Simulation summary

## Cs₃TlCl₄ (Fmm2, no. 42)
DFT (r2SCAN) results
cell volume (32 atoms): 1309 Å³

## LiInS2 (P3m1)
DFT (PBE) results
cell volume (12 atoms): 290.2 Å³